formula	method	remark	result
crystalline IrTa in contact with amorphous Al2O3, with 2 O/nm² at the interface	DFT (r2SCAN)	a learned potential made the glass	Φm,vac (separated metal slab) 4.834 eV; work of separation W_sep without relaxation 3.016 J m⁻²
largely disordered Zr3Ru in contact with amorphous HfSiO4, with 2 O/nm² at the interface	DFT (r2SCAN)	a learned potential made the glass	Φm,vac (separated metal slab) 3.439 eV; work of separation W_sep without relaxation 2.936 J m⁻²
crystalline Ta3MoN4 in contact with amorphous Al2O3, with 2 O/nm² at the interface	DFT (r2SCAN)	a learned potential made the glass	Φm,vac (separated metal slab) 5.911 eV; work of separation W_sep without relaxation 1.839 J m⁻²
crystalline HfMoC2 in contact with amorphous HfSiO4, with 7 O/nm² at the interface	DFT (r2SCAN)	a learned potential made the glass	Φm,vac (separated metal slab) 5.192 eV
crystalline MoTiN2 on amorphous ZrO2 with 4.5 O/nm² between them	DFT (r2SCAN)	a learned potential made the glass	Φm,vac (separated metal slab) 6.008 eV
WSi in contact with amorphous HfO2	DFT (r2SCAN)	a learned potential made the glass	Φm,vac (separated metal slab) 4.635 eV; work of separation W_sep without relaxation 1.607 J m⁻²
largely disordered AlIr in contact with amorphous Al2O3, with 2 O/nm² at the interface	DFT (r2SCAN)	a learned potential made the glass	Φm,vac (separated metal slab) 4.880 eV; work of separation W_sep without relaxation 3.401 J m⁻²
Ti3Ca in contact with amorphous ZrO2	DFT (r2SCAN)	a learned potential made the glass	Φm,vac (separated metal slab) 3.061 eV; work of separation W_sep without relaxation 3.892 J m⁻²
crystalline Ti3Pt in contact with amorphous HfSiO4	DFT (r2SCAN)	a learned potential made the glass	Φm,vac (separated metal slab) 3.725 eV; work of separation W_sep without relaxation 3.511 J m⁻²
Fe in contact with amorphous Al2O3	DFT (r2SCAN)	a learned potential made the glass	Φm,vac (separated metal slab) 4.02 eV; work of separation W_sep without relaxation 2.07 J m⁻²
crystalline MoV in contact with amorphous HfO2, with 4.5 O/nm² at the interface	DFT (r2SCAN)	a learned potential made the glass	Φm,vac (separated metal slab) 5.087 eV; work of separation W_sep without relaxation 2.916 J m⁻²
crystalline Hf in contact with amorphous HfSiO4, with 4.5 O/nm² at the interface	DFT (r2SCAN)	a learned potential made the glass	Φm,vac (separated metal slab) 4.040 eV; work of separation W_sep without relaxation 2.454 J m⁻²
crystalline ScVC2 in contact with amorphous HfSiO4, with 2 O/nm² at the interface	DFT (r2SCAN)	a learned potential made the glass	Φm,vac (separated metal slab) 4.144 eV; work of separation W_sep without relaxation 2.186 J m⁻²
Zr3In in contact with amorphous ZrO2	DFT (r2SCAN)	a learned potential made the glass	Φm,vac (separated metal slab) 3.505 eV; work of separation W_sep without relaxation 3.570 J m⁻²
crystalline Ti3YN4 in contact with amorphous HfO2, with 2 O/nm² at the interface	DFT (r2SCAN)	a learned potential made the glass	Φm,vac (separated metal slab) 4.708 eV; work of separation W_sep without relaxation 3.674 J m⁻²
Zr3Pt in contact with amorphous HfO2	DFT (r2SCAN)	a learned potential made the glass	Φm,vac (separated metal slab) 3.37 eV; work of separation W_sep without relaxation 3.56 J m⁻²